Simulation summary

At the r²SCAN+rVV10 level, ScTe₅ (space group Cmcm, orthorhombic) shows a barrier height for layer gliding of 3.17 meV/Å^2 and a barrier height for layer gliding (at the higher-barrier gap where there are two) of 3.17 meV/Å^2.

At the r2SCAN level, CsO₈S₂Sc (space group P3̄m1, trigonal) shows a ρ of 2.989 g/cc, a ⟨d_NN⟩ of 1.666 Å, a lattice parameter a of 5.288 Å, a cell parameter along the c axis of 8.489 Å and a ⟨d⟩ from the Cs site to its 12 NNs of 3.331 Å. When CsO8S2Sc (trigonal, anhydrous alum type, P321) is measured, the density is 3.065 g/cm³ (293 K, pycnometry).

According to r2SCAN, NdPd₂Si (space group Pnma, orthorhombic) has an electric field gradient V_zz at Pd of -7.55 ×10²¹ V/m², an electric field gradient asymmetry η at the palladium nucleus of 0.84, a magnitude of C_Q(Pd) of 121 MHz, a highest Pd NQR frequency of 32.7 MHz, an electric field gradient V_zz at Si of 1.90 ×10²¹ V/m² and an electric field gradient asymmetry η at the silicon nucleus of 0.94.

According to HSE06, Cl₇Ge₂Li₃ (space group Cmc2₁, orthorhombic) has a calculated band gap E_g of 4.36 eV.